Calculated properties

Formula, Space group, Method, Remark, Result
MnCo₂Al₄, R-3m, LDA, other calculations of this phase find no net moment, net magnetic moment 3.01 μB/formula unit
ilmenite nickel titanium trioxide, R-3, PBEsol+U, other calculations of this phase find no net moment, net moment per formula unit 2.0 μB
vanadium(IV) oxide(B), -, revPBE, -, total spin moment 1.00 μB per formula unit
Ba₈Sr₂Ga, C2/m, r²SCAN, -, magnetic moment 0.00 μB per formula unit
LaMn₁₂C₆, R-3m, r²SCAN, -, magnetic moment per formula unit 4.99 μB
FeSiAl, I4mm, WC, other calculations of this phase find no net moment, net moment per formula unit 0.91 μB
Ga₁₆Al₁₆SbAs₃₁, Fmm2, r2SCANh, -, net magnetic moment 0.00 μB per formula unit
GeCl₂ (germanous chloride), Pnma, rev-vdW-DF2, -, net magnetic moment 0.00 μB/formula unit
Os₃As₄Te₂, P2₁/c, r²SCAN, -, net moment 0.00 μB per formula unit
LaMgSnBr, P-3m1, r2SCAN+rVV10, -, net moment 0.00 μB per formula unit
Nb2CoSb, P21/m, PBEsol, another spin order may be lower, net moment per formula unit 0.70 μB
K2CuMoF6, Fm-3m, r²SCAN, -, magnetic moment per formula unit 0.00 μB
AgMg₂AlS₄, I-42m, HSE06+D3, -, magnetic moment 0.00 μB/formula unit
KAl₂PSe₂, P-4m2, r²SCAN, -, magnetic moment 0.00 μB per formula unit
Be₂ZnAs₂, P-3m1, r²SCAN, -, net moment per formula unit 0.00 μB
SrPbZnWO₆, I-4, PBEsol, -, net magnetic moment 0.00 μB per formula unit
TiNi4Ga3, Im-3m, r²SCAN, -, net moment 0.00 μB/formula unit
AlOBr, Pmmn, r2SCAN+D4, -, magnetic moment 0.00 μB per formula unit
LuNi₂RhB₂, Imma, r²SCAN, -, total magnetic moment per formula unit 0.00 μB
Cu₅AlO₃S, P-3m1, r2SCAN+rVV10, -, magnetic moment per formula unit 0.00 μB
Ba4Zn2O, P4/nmm, r²SCAN, -, net magnetic moment per formula unit 0.00 μB
K₅(CN₂)₃, Im-3m, r²SCAN, the magnetic order is undecided, magnetic moment 1.00 μB per formula unit
Cd2In4Sn2AsP7, Cm, r2SCAN+rVV10, -, magnetic moment 0.00 μB/formula unit
Na₃TeF, Pm-3m, r²SCAN, -, net magnetic moment 0.00 μB/formula unit